{"compound": "AlN", "system": "+2.25% shear strain between [11-20] and [1-100]", "method": "DFT (r2SCAN)", "hole eff. mass (directional harmonic avg.) [m₀]": 0.706, "E_strained − E_unstrained [meV/atom]": 2.222, "shearing stress [GPa]": 3.038}
{"compound": "C28H28Br2N4O10Zn", "space_group": "#2", "method": "r²SCAN+rVV10", "principal EFG component V_zz at the Zn site [×10²¹ V/m²]": -3.91, "(V_xx − V_yy)/V_zz at the Zn site": 0.23, "magnitude of e²qQ/h at the Zn site [MHz]": 11.5, "highest zero-field quadrupole resonance frequency of the Zn nuclei [MHz]": 3.42, "principal EFG component V_zz at the Br site [×10²¹ V/m²]": 73.9, "(V_xx − V_yy)/V_zz at the Br site": 0.06}
{"compound": "hafnium lanthanum aluminum oxide glass (Hf0.52La0.4Al0.08O1.76)", "method": "DFT (r2SCAN)", "remark": "a learned potential made the glass", "ε(0)": 19.506}
{"compound": "Ba2LaRuO6", "space_group": "#2", "system": "substitutional Ge on the O site (GeO) (site 2 of 3), 1 in 18", "method": "CAM-B3LYP", "remark": "not the ground state", "calculated energy separation between the highest filled and lowest empty states [eV]": 4.208, "cell spin magnetic moment [μB]": 7, "maximum site-projected spin moment [μB]": 1.895}